Zn(SCN)2 (No. 12)
functional: DFT (r2SCAN)
reflectance at 58.4 nm by TDDFT: 6.75 %
reflectance at 30.4 nm by TDDFT: 0.31 %
depth of absorption at 58.4 nm by TDDFT: 13.6 nm
depth of absorption at 30.4 nm by TDDFT: 40.6 nm

CaSc2I6 (No. 2)
functional: r²SCAN+rVV10 shifted to the HSE06 gap
calculated onset above band gap: 0.04 eV
onset of direct absorption at 10 per μm: 1.14 eV
direct absorption at 589 nm: 15 per μm
efficiency of an ideal solar cell 0.5 μm thick by direct absorption: 29.0 %

YAuSi (P-6m2)
functional: hybrid DFT (HSE06)
calculated band gap: 0.0 eV

In3Ga2Al3P8 (No. 8)
functional: DFT-LDA
calculated widest gap near the Fermi level: 1.232 eV
calculated gap between filled and empty levels: 1.232 eV

K2RhTe3O12 (R-3m)
functional: r²SCAN shifted to the HSE06 gap
calculated onset above band gap: 0.17 eV
onset of direct absorption at 10 per μm: 1.88 eV
efficiency of an ideal solar cell 0.5 μm thick by direct absorption: 20.2 %

YGa on AlN(0001)
functional: DFT (r2SCAN)
interface energy: 1.76 J/m²

Y5Pd2In4 (No. 55)
functional: DFT (r2SCAN)
mean Bader charge (Y): 1.54 e
mean Bader charge (Pd): -1.64 e
mean Bader charge (In): -1.11 e

CaPdAu6 (No. 123)
functional: DFT (r2SCAN)
absorption of a small sphere in water (400 to 700 nm): 26 μm²/μm³
absorption of a small sphere in water (700 to 1350 nm): 4.4 μm²/μm³